When Ga4AlP4As (I-4m2) is calculated with DFT (PBEsol), the lowest zone-center optical phonon frequency (negative if imaginary) is 69.17 cm^-1.